DFT results

* Zr3AlC (space group Cmcm): r2SCAN volume per atom 18.2 Å³/atom